Calculated properties

CHGNet 0.3.0+D3(BJ) (machine-learned potential) run on rhombohedral ZrNBr (R-3m, #166) finished: conventional cell volume (hexagonal axes, Z = 6) = 337.7 Å³
PBEsol run on wurtzite AlN (P63mc) finished: conventional cell volume = 41.90 Å³, number of formula units Z = 2
optB88-vdW run on SnWS4 (Cm) finished: conventional cell volume (Z = 2) = 263.1 Å³, volume per atom = 21.93 Å³
r2SCAN run on cubic Pt2ZrIn (Fm-3m, #225) finished: conventional cell volume (16 atoms) = 289.3 Å³
PBEsol run on Ru4GeSi3 (R3) finished: conventional cell volume (hexagonal axes) = 316.9 Å³, number of formula units Z = 3
MACE-MPA-0 (machine-learned potential) run on tetragonal W2IrRu (I4/mmm, #139) finished: conventional cell volume (8 atoms) = 121.1 Å³
PET-OMat-S+D3(BJ) (machine-learned potential) run on hexagonal CrSi2 finished: conventional cell volume = 103.1 Å³, number of formula units Z = 3, volume per atom = 11.45 Å³
LDA run on CsCl-type CoAl finished: conventional cell volume (2 atoms) = 21.92 Å³, volume per atom = 10.96 Å³
r2SCAN+rVV10 run on rhombohedral TaV3Se8 (R-3m, #166) finished: conventional cell volume (hexagonal axes) = 784.1 Å³, number of atoms in the cell = 36, volume per atom = 21.78 Å³
SCAN run on tetragonal BaBe2N2 (I4/mcm, #140) finished: conventional cell volume (20 atoms) = 267.6 Å³
r2SCAN run on tetragonal ZnIn2SnAs4 (I-42m, #121) finished: conventional cell volume = 429.9 Å³, number of atoms in the cell = 16, volume per atom = 26.87 Å³
PBE run on Ru2PSb (Pmn21) finished: conventional cell volume = 127.3 Å³, number of formula units Z = 2, volume per atom = 15.91 Å³
PBEsol run on rhombohedral CuTaO3 (R-3c, #167) finished: conventional cell volume (hexagonal axes, Z = 6) = 327.6 Å³
BEEF-vdW run on hexagonal Zr2MoC (P-6m2, #187) finished: conventional cell volume (Z = 2) = 135.0 Å³
PBEsol run on hexagonal ScRuP (P-62m, #189) finished: conventional cell volume = 131.3 Å³, number of atoms in the cell = 9
SCAN run on rhombohedral RuCo2Ni2Si10 (R3m, #160) finished: conventional cell volume (hexagonal axes, Z = 3) = 585.1 Å³
r2SCAN+SOC run on tetragonal BaTiO3 (P4mm) finished: conventional cell volume = 64.66 Å³, number of atoms in the cell = 5
r2SCAN run on tetragonal Mn2ZnP2 (P42/nmc, #137) finished: conventional cell volume = 179.5 Å³, number of atoms in the cell = 10
PBE run on orthorhombic YMgScO4 (Cmc21, #36) finished: conventional cell volume (Z = 4) = 324.8 Å³
PBE run on CsTlSe (C2/m) finished: conventional cell volume = 523.9 Å³, number of atoms in the cell = 12, volume per atom = 43.66 Å³
r2SCAN run on tetragonal Co2BeB2 (P4/mbm, #127) finished: conventional cell volume (10 atoms) = 76.90 Å³
r2SCAN-L run on tetragonal Sr2Ca2Sb2S (I4/mmm, #139) finished: conventional cell volume = 456.2 Å³, number of atoms in the cell = 14
PET-OMat-S (machine-learned potential) run on Ba4AsBr5 (Immm) finished: conventional cell volume (Z = 2) = 838.8 Å³
revPBE+D3 run on α-B6O finished: conventional cell volume (hexagonal axes) = 302.8 Å³, number of atoms in the cell = 42